Computed values

| crystal | symmetry | functional | result |
|---|---|---|---|
| Sr2Au4In3Ge | P-4m2 | DFT-r2SCAN | E_f -0.56 eV atom⁻¹ |
| Zr2AgSn | P4/mmm | DFT-r2SCAN | unscreened Drude plasma energy 4.29 eV; smallest principal value of unscreened ħω_p 3.79 eV; lowest plasmon energy 15.01 eV; absorptance averaged over the solar spectrum in the opaque limit 45 %; daylight transmittance of a 10 nm film 33 %; width of the energy range where the principal components of Re ε differ in sign 0.00 eV |